Computed values

Interstitial H in La2MgPtO6 (space group P21/c) (in the growth that favours it most) was studied in r2SCAN with HSE06 band edges, where its E_f(q = +1, EF = E_VBM) equals -0.24 eV, its E_f(q = 0, EF = E_VBM) equals 2.37 eV and its E_f(q = -1, EF = E_VBM) equals 4.51 eV.
Within r2SCAN with HSE06 band edges, Cd on the Ag site in silver(I) nitrate (AgNO3) (space group R3c) (at the chemical potentials of the host's decomposition phases) (remark: further charges may be stable) is found to have an E_f(q = +1, EF = E_VBM) of -0.76 eV.
Within r2SCAN with HSE06 band edges, N on the O site in rhombohedral C3S (9b position, fractional coordinates 0.12, 0.88, 0.46, optimal growth conditions for forming the defect) (remark: The perfect crystal gains by a distortion that a defect or a carrier set off in another calculation, so it is probably unstable at 0 K, and these numbers are for the undistorted form) is found to have an E_f(q = +3, EF = E_VBM) of 0.64 eV, an E_f(q = +1, EF = E_VBM) of 1.00 eV, an E_f(q = 0, EF = E_VBM) of 2.19 eV and an E_f(q = -1, EF = E_VBM) of 3.84 eV.
Within r2SCAN with HSE06 band edges, Si on the Al site in Ga3AlN4 (space group Pm) (at the chemical potential limit most favorable to the defect) is found to have an E_f(q = +1, EF = E_VBM) of -2.22 eV and an E_f(q = 0, EF = E_VBM) of 1.46 eV.
Within r2SCAN with HSE06 band edges, Si on the S site in zincblende zinc(II) sulfide (space group F-43m) (at the chemical potential limit most favorable to the defect) is found to have an E_f(q = +4, EF = E_VBM) of 0.12 eV, an E_f(q = +3, EF = E_VBM) of 0.69 eV, an E_f(q = +1, EF = E_VBM) of 1.87 eV, an E_f(q = 0, EF = E_VBM) of 2.95 eV, an E_f(q = -1, EF = E_VBM) of 4.71 eV and an E_f(q = -2, EF = E_VBM) of 7.35 eV.
Within r2SCAN with HSE06 band edges, H in an interstitial position in barium trimolybdate (BaMo3O10) (space group P2_1/c) (at the chemical potential limit most favorable to the defect) (remark: further charges may be stable) is found to have an E_f(q = +1, EF = E_VBM) of -2.62 eV and an E_f(q = -1, EF = E_VBM) of 4.92 eV.
C on the Sn site in half-Heusler hafnium nickel stannide (at the chemical potential limit most favorable to the defect) was studied in r2SCAN with HSE06 band edges, where its E_f(q = +2, EF = E_VBM) equals 5.65 eV, its E_f(q = +1, EF = E_VBM) equals 5.35 eV and its E_f(q = 0, EF = E_VBM) equals 5.16 eV.
Sm on the Mg site in Mg3WO6 (space group R-3) (at the chemical potential limit most favorable to the defect) was studied in r2SCAN with HSE06 band edges (remark: further charges may be stable), where its E_f(q = +1, EF = E_VBM) equals -2.49 eV and its E_f(q = 0, EF = E_VBM) equals 1.12 eV.
Within r2SCAN with HSE06 band edges, Mg on the Sc site in strontium scandate (SrSc2O4) (space group Pnma) (4c site (0.07, 0.25, 0.39), most favorable growth conditions for this defect) is found to have an E_f(q = +1, EF = E_VBM) of 1.18 eV, an E_f(q = 0, EF = E_VBM) of 1.48 eV and an E_f(q = -1, EF = E_VBM) of 2.41 eV.
Within r2SCAN with HSE06 band edges, B vacancy in Pb4O(BO3)(PO4) (space group P21/c) (in the growth that favours it most) is found to have an E_f(q = +3, EF = E_VBM) of 0.88 eV, an E_f(q = +2, EF = E_VBM) of 1.05 eV, an E_f(q = +1, EF = E_VBM) of 1.95 eV, an E_f(q = 0, EF = E_VBM) of 3.52 eV, an E_f(q = -1, EF = E_VBM) of 4.73 eV and an E_f(q = -2, EF = E_VBM) of 6.40 eV.
A S-on-Zn antisite defect in Zn3TeS2 (space group Cc) (lattice site 4a (0.04 0.4 0.03), growth environment most favourable for its incorporation) was studied in r2SCAN with HSE06 band edges, where its E_f(q = +2, EF = E_VBM) equals 2.74 eV, its E_f(q = +1, EF = E_VBM) equals 2.67 eV, its E_f(q = 0, EF = E_VBM) equals 3.21 eV, its E_f(q = -1, EF = E_VBM) equals 4.44 eV and its E_f(q = -2, EF = E_VBM) equals 6.10 eV.
The P self-interstitial in InAl3P4 (space group P-43m) (at the chemical potential limit most favorable to the defect) was studied in r2SCAN with HSE06 band edges (remark: further charges may be stable), where its E_f(q = +3, EF = E_VBM) equals 1.64 eV, its E_f(q = +2, EF = E_VBM) equals 1.73 eV, its E_f(q = +1, EF = E_VBM) equals 1.67 eV, its E_f(q = 0, EF = E_VBM) equals 3.26 eV and its E_f(q = -1, EF = E_VBM) equals 4.82 eV.
F on the S site in MgCd4S5 (space group I-4) (8g site at (0.1, 0.81, 0.76), under growth conditions most favorable to the defect) was studied in r2SCAN+rVV10 with HSE06 band edges (remark: further charges may be stable), where its E_f(q = +1, EF = E_VBM) equals 0.02 eV and its E_f(q = -1, EF = E_VBM) equals 4.33 eV.
F on O's site in Y2OS2 (space group P21/c) (in the growth that favours it most) was studied in r2SCAN with HSE06 band edges (remark: further charges may be stable), where its E_f(q = +1, EF = E_VBM) equals -2.25 eV.
Within r2SCAN with HSE06 band edges, Ge on Si's site in Ru2Si3 (space group Pbcn) (site 8d at 0.13 0.4 0.4, in the growth that favours it most) is found to have an E_f(q = 0, EF = E_VBM) of -0.01 eV.
A N-site vacancy in BaSi6N8 (space group Imm2) (4c site (0.22, 0, 0.54), most favorable growth conditions for this defect) was studied in r2SCAN with HSE06 band edges, where its E_f(q = +2, EF = E_VBM) equals -1.06 eV, its E_f(q = +1, EF = E_VBM) equals -0.91 eV, its E_f(q = 0, EF = E_VBM) equals 2.44 eV, its E_f(q = -1, EF = E_VBM) equals 6.18 eV, its E_f(q = -2, EF = E_VBM) equals 10.42 eV and its E_f(q = -3, EF = E_VBM) equals 15.10 eV.